Calculated properties

bilayer with PbI$_{2}$ on top of SiH / r2SCAN+rVV10 / binding energy 6.61 meV/Å² / spacing 2.899 Å / interface dipole -0.012 eV
bilayer with ZrNBr on top of phosphorene / r2SCAN+rVV10 / binding energy 15.41 meV/Å² / spacing 3.514 Å / interface dipole -0.088 eV
bilayer with Bi$_{2}$Se$_{3}$ on top of MoSe$_{2}$ / r2SCAN+rVV10 / binding energy 15.19 meV/Å² / spacing 3.449 Å